First-principles data

Compound, Space group, Functional, Remark, Result
tetragonal Ga4N2PAs, "I-42m, tetragonal", SevenNet-l3i5 (machine-learned potential), -, unit-cell volume 261.1 Å³; number of atoms in the cell 16
trigonal Mo2SiSe2S4, "P-3m1, trigonal", optB86b-vdW, -, unit cell volume 169.5 Å³; number of formula units Z 1
tetragonal Al2TeSe4, "I4/m, tetragonal", r²SCAN, -, unit cell volume (Z = 2) 376.1 Å³
monoclinic Cd4Sb3As, "P2_1, monoclinic", r2SCAN+rVV10, -, conventional cell volume 439.2 Å³; number of formula units Z 2
rhombohedral ordered Ba0.5Sr0.5ZrO3, "R3m, rhombohedral", rigid-ion Morse (force field), doubtful, "cell volume V (hexagonal axes, 30 atoms) 437.6 Å³"
orthorhombic Tl3Mg3Gd2, "Cmmm, orthorhombic", DFT-LDA, -, unit cell volume (16 atoms) 377.3 Å³
orthorhombic V2O5, "Cmcm, orthorhombic", r²SCAN, -, volume of the unit cell 413.8 Å³; number of atoms in the cell 28
Mn3Zn5, Cmmm, r2SCAN+rVV10, -, unit cell volume 221.8 Å³; number of formula units Z 2; volume per atom 13.86 Å³
rhombohedral Pt2Zr3N2, "R-3m, rhombohedral", r²SCAN, -, unit cell volume (hexagonal axes) 316.5 Å³; number of atoms in the cell 21; volume per atom 15.07 Å³
Mn3Pt, P4mm, HSE, not the ground state, unit-cell volume (4 atoms) 63.36 Å³; volume per atom 15.84 Å³
monoclinic Ga2RhSc2, "C2/m, monoclinic", r²SCAN, -, conventional cell volume (20 atoms) 366.0 Å³
anti-K2NiF4-type Sr4Sb2O, -, MACE-MPA-0 (machine-learned potential), -, unit cell volume (Z = 2) 433.5 Å³
BiSnGeO5, P4/mmm, r2SCAN+rVV10, -, cell volume 235.5 Å³; number of formula units Z 2
Ba4Au2AsP, P2/m, PET-MAD-S 1.6+D3(BJ) (machine-learned potential), -, unit cell volume 289.1 Å³; number of formula units Z 1
rhombohedral SnAl2CaO6, "R-3, rhombohedral", SevenNet-0 (machine-learned potential), -, cell volume (hexagonal axes) 381.5 Å³; number of formula units Z 3; volume per atom 12.72 Å³
Rh2GeSb, Pmc21, r²SCAN, -, cell volume (Z = 2) 136.2 Å³; volume per atom 17.03 Å³